CuGaC₄N₄ (P-43m, no. 215), +1.5% [111] uniaxial strain
functional: TASK
calculated smallest direct gap: 3.698 eV